Computed values

1. AsHgP in R3m: ensemble Monte Carlo (on r²SCAN's valleys corrected by HSE06) (remark: with imaginary phonons left out, with couplings borrowed from higher states) drift velocity of electrons at 100 kV/cm 0.56 10⁷ cm/s